Simulation summary

cubic antiperovskite BrK₃O by DFT-r2SCAN → volume of the unit cell (5 atoms) 139.8 Å³
Zn3As2O8 (C2/c) by MACE-MPA-0 (machine-learned potential) → volume of the unit cell (Z = 4) 786.3 Å³
Pd₂SSe (#115) by PET-OMAD-S (machine-learned potential) → volume of the unit cell (4 atoms) 79.17 Å³, volume per atom 19.79 Å³
Ta4NbRe3 (Pmmm) by revTPSS → volume of the unit cell 130.2 Å³, number of atoms in the cell 8
perovskite calcium stannate by revPBE → volume of the unit cell 261.6 Å³, number of formula units Z 4
BiLiS₂ (#62) by DFT-r2SCAN → volume of the unit cell 379.2 Å³, number of formula units Z 4
Rb2KPuF6 (C2/m) by r²SCAN+U → volume of the unit cell (Z = 2) 419.2 Å³, volume per atom 20.96 Å³
NbSnZr (#139) by DFT-r2SCAN → volume of the unit cell 255.0 Å³, number of atoms in the cell 12
Ag₂BaGa₂Mg₂ (#166) by DFT-r2SCAN → volume of the unit cell (hexagonal axes) 489.1 Å³, number of atoms in the cell 21
GaK₂LiP₂ (#72) by PET-OMAD-S (machine-learned potential) → volume of the unit cell (Z = 4) 544.2 Å³, volume per atom 22.67 Å³
AsGaInSb (#25) by PET-OMat-S (machine-learned potential) → volume of the unit cell 119.5 Å³, number of atoms in the cell 4
CSi₃ (#115) by AM05 → volume of the unit cell 58.89 Å³, number of atoms in the cell 4
CuLaPd₄ (#187) by DFT-r2SCAN → volume of the unit cell (Z = 1) 107.5 Å³
MnIn (P6/mmm) by HSE12 → volume of the unit cell 139.4 Å³, number of atoms in the cell 6
Na₂PtS₂ (#36) by DFT-PBEsol → volume of the unit cell (Z = 4) 397.3 Å³
F₆HgSn (#148) by SCAN+rVV10 → volume of the unit cell (hexagonal axes) 347.9 Å³, number of formula units Z 3